According to GGA-PBEsol, a Ta2Fe3Co(10-10) slab in No. 194 (t_film = 4.1 Å) has a calculated energy band gap of 0.00 eV.

According to HSE03+SOC, Zr3SSeTe4 in No. 156 (-1% equibiaxial strain in (0001)) has a calculated energy band gap of 0.00 eV.

At the r²SCAN+rVV10 level, LaAlSe3 in No. 12 shows a calculated energy band gap of 1.51 eV.

According to HSE, K3AgU2S6 in No. 12 has a calculated energy band gap of 2.21 eV.

According to r²SCAN0, rock-salt potassium fluoride has a calculated energy band gap of 9.49 eV. Experiment gives KF (Fm-3m) a band gap of 10.72 eV (NaCl structure).

At the HSE level, Ba2SrMoO6 in No. 225 shows a calculated energy band gap of 3.47 eV.

According to HSE, MnSnCl4 in No. 31 has a calculated energy band gap of 4.14 eV.

At the HSE level, YLuO3 in Pnma (+3% biaxial strain in the (001) plane) shows a calculated energy band gap of 5.88 eV.